First-principles data

1. Na3LiU2S6 (space group C2/m): r2SCAN meta-GGA average Bader volume of Na 9.4 Å3, average Bader volume of Li 4.2 Å3, average Bader volume of U 19.4 Å3, average Bader volume of S 33.2 Å3
2. green phase BaTm2CuO5: r2SCAN+U average Bader volume of Ba 22.1 Å3, average Bader volume of Tm 11.8 Å3, average Bader volume of Cu 9.5 Å3, average Bader volume of O 12.6 Å3
3. Y3Zn2In9 (space group Immm): r2SCAN meta-GGA average Bader volume of Y 18.8 Å3, average Bader volume of Zn 18.8 Å3, average Bader volume of In 26.8 Å3
4. BaAgF6 (space group P-1, triclinic): r2SCAN meta-GGA average Bader volume of Ag 11.0 Å3, average Bader volume of Ba 23.0 Å3, average Bader volume of F 13.6 Å3
5. MnCr3O8 (space group Cmc21, orthorhombic): r2SCAN+U average Bader volume of Mn 6.8 Å3, average Bader volume of Cr 7.0 Å3, average Bader volume of O 12.1 Å3
6. Zr3Rh2PdZn3 (space group P-62m, hexagonal): r2SCAN meta-GGA average Bader volume of Zr 14.2 Å3, average Bader volume of Rh 22.1 Å3, average Bader volume of Pd 20.0 Å3, average Bader volume of Zn 15.2 Å3
7. C22H10F6 (space group P21/c, monoclinic): r2SCAN+rVV10 average Bader volume of C 9.7 Å3, average Bader volume of H 6.5 Å3, average Bader volume of F 15.9 Å3
8. KNaZrCl6 (space group P-31c): r2SCAN+rVV10 average Bader volume of K 21.6 Å3, average Bader volume of Na 9.1 Å3, average Bader volume of Zr 11.6 Å3, average Bader volume of Cl 35.4 Å3
9. Cd4BeTe5 (space group I-4, tetragonal): r2SCAN+rVV10 average Bader volume of Cd 24.2 Å3, average Bader volume of Be 3.1 Å3, average Bader volume of Te 43.3 Å3
10. Fe5CoIr6 (space group C2/m): r2SCAN meta-GGA average Bader volume of Fe 9.4 Å3, average Bader volume of Co 9.7 Å3, average Bader volume of Ir 17.1 Å3
11. HI3O8 (space group P21/c, monoclinic): r2SCAN+rVV10 average Bader volume of H 1.5 Å3, average Bader volume of I 14.9 Å3, average Bader volume of O 14.2 Å3
12. CCPS (space group P21/c, monoclinic): r2SCAN+rVV10 average Bader volume of Cu 14.8 Å3, average Bader volume of Cr 10.2 Å3, average Bader volume of P 11.1 Å3, average Bader volume of S 25.0 Å3
13. Na4LiCe3O8 (space group R-3m, rhombohedral): r2SCAN+U average Bader volume of Na 8.7 Å3, average Bader volume of Li 3.9 Å3, average Bader volume of Ce 16.4 Å3, average Bader volume of O 17.6 Å3
14. Cu2AgGa (space group Pmmn): r2SCAN meta-GGA average Bader volume of Cu 12.4 Å3, average Bader volume of Ag 16.7 Å3, average Bader volume of Ga 13.7 Å3
15. LiMnPuO6 (space group P-31c, trigonal): r2SCAN+U average Bader volume of Li 3.5 Å3, average Bader volume of Mn 6.7 Å3, average Bader volume of Pu 13.2 Å3, average Bader volume of O 13.5 Å3
16. MnCo2 (space group Cmmm, orthorhombic): r2SCAN meta-GGA average Bader volume of Mn 10.8 Å3, average Bader volume of Co 12.0 Å3